DFT results

Within Boltzmann equation in r2SCAN, hexagonal AlScCO (P6_3mc, #186) is found to have a ratio of coherence conductivity κc to total lattice thermal conductivity κL at room temperature (BTE with the r2SCAN functional) of 0.59 %, a ratio of κL in the most conductive direction to that in the least conductive at room temperature (Boltzmann transport, r²SCAN) of 1.17, a minimum principal component of κph(300 K) from the BTE at the r²SCAN level of 23.79 W/(m·K), a mean fractional phonon linewidth ⟨Γ/ω⟩ at room temperature from r²SCAN of 0.9 % and an average lattice thermal conductivity at room temperature (r2SCAN) of 26.4 W/(m·K).